## CaCoCl4 in Cmcm
r²SCAN+U+rVV10 results
zz component of the Ca electric-field-gradient tensor in its principal axis system: -1.79 ×10²¹ V/m²
EFG asymmetry parameter η at the Ca site: 0.75
Ca quadrupolar coupling magnitude: 1.77 MHz
max. NQR freq. (Ca): 0.357 MHz
zz component of the Co electric-field-gradient tensor in its principal axis system: 3.99 ×10²¹ V/m²
EFG asymmetry parameter η at the Co site: 0.32

## B2P2N2Br4Cl6 in Cmce
r²SCAN+rVV10 results
zz component of the B electric-field-gradient tensor in its principal axis system: 0.31 ×10²¹ V/m²
EFG asymmetry parameter η at the B site: 0.83
B quadrupolar coupling magnitude: 0.308 MHz
max. NQR freq. (B): 0.171 MHz
zz component of the P electric-field-gradient tensor in its principal axis system: -5.65 ×10²¹ V/m²
EFG asymmetry parameter η at the P site: 0.35

## La6Ga2ON in Fm-3m
r²SCAN+rVV10 results
zz component of the N electric-field-gradient tensor in its principal axis system: 0.00 ×10²¹ V/m²

## BaMgIn in Imm2
r2SCAN results
zz component of the Mg electric-field-gradient tensor in its principal axis system: 1.75 ×10²¹ V/m²
EFG asymmetry parameter η at the Mg site: 0.17
Mg quadrupolar coupling magnitude: 8.42 MHz
max. NQR freq. (Mg): 2.51 MHz
zz component of the In electric-field-gradient tensor in its principal axis system: 7.41 ×10²¹ V/m²
EFG asymmetry parameter η at the In site: 0.18